Simulation summary

1. orthorhombic Sc2YN3 (Pmmn): HSE06 calculated bandgap energy 0.91 eV
2. trigonal MnRh3In2 (P-3m1): r²SCAN mean ε2 over 800–2500 nm (interband only, no Drude term) 26
3. tetragonal La14YAl (P4/mmm): r²SCAN modulus of rigidity 15.6 GPa, elastic modulus 39.1 GPa, Poisson ratio (ν) 0.25, calculated density 6.12 g/cm³, inverse volume compressibility 26.2 GPa, universal anisotropy factor A_U 0.96
4. BaIn11 (I41/amd): r²SCAN mean atomic volume 28.6 Å³/atom
5. monoclinic Tl2ScSbTe4 (P2/m): r²SCAN+rVV10 hole effective mass at 10° from the c* axis 0.18 m0, effective mass of holes in the b direction 0.33 m0, hole effective mass m_h* at 10° from [100] 0.37 m0
6. monoclinic HfO2 (P21/c), Nb on Hf's site: r²SCAN (+1/0) CTL above the VBM 3.15 eV, (0/−1) CTL above the VBM 3.76 eV
7. Y4CuAuZn2 (Pmm2), on the lattice of Y4CdAuZn2: r²SCAN+rVV10 density of states within about 0.2 eV of the Fermi energy 0.655 states/eV per atom
8. monoclinic Sr2AuSi (P21/m): r²SCAN B_0 42 GPa
9. trigonal SrInAlF6 (P312): r²SCAN maximum clamped-ion Pockels coefficient 0.92 pm/V
10. hexagonal Sr3Cu8Sn4 (P63mc): r²SCAN modulus of rigidity 34.8 GPa, elastic modulus 89.1 GPa, Poisson ratio (ν) 0.28, calculated density 7.03 g/cm³, inverse volume compressibility 68.0 GPa, universal anisotropy factor A_U 0.01
11. orthorhombic MgHg2Se3 (Imm2): r²SCAN with spin–orbit coupling (remark: The undoped crystal's own electrons and holes change the coefficient by 10 μV/K or more up to 10¹⁸ per cm³ at 600 K and up to 10¹⁹ at 900 K, and the second set's often at heavier doping and lower temperature too. Those values, of which some even have their sign reversed, hang on the gap, and on giving electrons and holes the same relaxation time. r2SCAN usually makes a gap too narrow. HSE06 gives these bands a gap of 0.88 eV) Seebeck coefficient S_c of the undoped material at room temperature -651 μV K⁻¹, Seebeck coefficient S_c of the undoped material at 600 K -319 μV K⁻¹, Seebeck coefficient S_c of the undoped material at 900 K -210 μV K⁻¹
12. triclinic Sc4Zr3O12 (P-1), T/K = 300: r²SCAN a-axis κ_ph within one 100 nm crystallite 2.5 W/(m·K), phonon thermal conductivity in the b direction inside one 100 nm grain 2.7 W/(m·K), κ_L along c in a single 100 nm grain 2.6 W/(m·K)
13. orthorhombic Mg2AsN3 (Cmc21): r²SCAN low-frequency dielectric constant 8.6
14. rhombohedral NaRhS2 (R-3m): r²SCANh calculated bandgap energy 1.90 eV
15. orthorhombic Ti3BBi (Cmcm): r²SCAN position of the reflectivity dip 430 nm, reflectivity at the dip 43 %
16. monoclinic Mg2VO3 (C2/m): CHGNet 0.3.0 (machine-learned potential) (remark: doubtful) isotropic shear modulus μ (Hill approximation) 55.72 GPa, Young's modulus (Voigt–Reuss–Hill average) 135.5 GPa, Voigt-Reuss-Hill Poisson ratio ν_VRH 0.216, polycrystalline longitudinal sound velocity 6.136 km/s, polycrystalline transverse sound velocity 3.692 km/s, Θ_D (elastic) 564.5 K
17. monoclinic IrRhAl4 (C2/m): MACE-MPA-0 (machine-learned potential) lowest optical phonon frequency at Γ (imaginary shown as negative) 65.92 cm-1
18. corundum-type Mg4Ta2O9, oxygen-site fluorine (F_O), Wyckoff position 6f (0.29, 0, 0.25), growth conditions most favorable for the defect: r²SCAN with HSE06 band edges midgap formation energy -0.59 eV
19. orthorhombic Sr2Au3Ga (Pmm2): r²SCAN modulus of rigidity 18.3 GPa, elastic modulus 49.5 GPa, Poisson ratio (ν) 0.35, calculated density 9.14 g/cm³, inverse volume compressibility 49.9 GPa, universal anisotropy factor A_U 0.66
20. Sc6Mg5Tl (Cmmm): r²SCAN nearest-neighbour bond length d(Sc–Mg) 3.05 Å, nearest-neighbour bond length d(Sc–Tl) 3.10 Å
21. NbF5 (P4/n), at 4.5 GPa: HSE06+D3 calculated bandgap energy 7.05 eV
22. Rh2In3 (P-3m1): r²SCAN unscreened Drude plasma energy 5.60 eV, lowest of the three principal unscreened plasma energies 5.13 eV, lowest plasmon energy 12.25 eV, LSPR quality factor −ε′/ε″ (λ = 633 nm) 0.47, solar absorptivity of the opaque material 41 %, VLT (10 nm film) 41 %
23. monoclinic Hf2VS4Se2 (C2/m): rVV10 mean atomic volume 22.1 Å³/atom
24. Ti3C2O (C2/m), (001) surface, ending in half a plane of CO2 over 3 Ti: r²SCAN change in distance of the outermost O atoms from the slab midplane on relaxation -0.24 Å, change in distance of the outermost C atoms from the slab midplane on relaxation -0.20 Å
25. cubic CrMnFeAs (F-43m): r²SCAN Drude plasma energy ħΩ_p 1.77 eV, r.m.s. Fermi speed 2.26 ×10⁵ m/s, product of resistivity and mean free path 45.6 ×10⁻¹⁶ Ω m², current spin polarisation P 72 %
26. hexagonal CeNiAs (P-6m2): r²SCAN modulus of the arsenic nuclear quadrupole coupling e²Qq/h 27.7 MHz, frequency of the uppermost As NQR line 13.9 MHz
27. monoclinic Zr2Ti2Co (C2/m): r²SCAN Bader partial charge averaged over Zr sites 0.68 e, Bader partial charge averaged over Ti sites 0.32 e, Bader partial charge averaged over Co sites -1.99 e
28. hexagonal Ca2Au3Ga6 (P-62m): r²SCAN principal EFG component V_zz at the Ca site -0.57 ×10²¹ V/m², η of the EFG at Ca 0.00, modulus of the calcium nuclear quadrupole coupling e²Qq/h 0.560 MHz, frequency of the uppermost Ca NQR line 0.120 MHz
29. monoclinic CsZn4(BO3)(PO4)2 (P21/m): r²SCAN Bader partial charge averaged over Cs sites 0.91 e, Bader partial charge averaged over Zn sites 1.39 e, Bader partial charge averaged over B sites 2.42 e, Bader partial charge averaged over P sites 3.88 e, Bader partial charge averaged over O sites -1.51 e
30. orthorhombic AgCu2PS4 (Pmn21), S 2p3/2 core level: HSE06 core-level-to-VBM binding energy difference 161.60 eV
31. tetragonal CrCo7 (P4/mmm), (001)-plane biaxial strain: +3%, cell clamped out of plane: MEAM (force field) strain energy 25.48 meV/atom, average in-plane stress (tensile positive) 11.43 GPa
32. hexagonal Hf2N2S (P63/mmc), T/K = 300: r²SCAN median phonon MFP for thermal transport 48 nm, median group velocity of heat-carrying phonons 2.5 km/s, median relaxation time of heat-carrying phonons 19 ps